At the r2SCAN level, H$_{4}$FeO$_{2}$Cl$_{2}$ [C2/m] (+1.5% [001] uniaxial strain) shows a longest distance from Fe to its first shell of neighbours of 2.067 Å and a mean transverse strain of -0.241 %.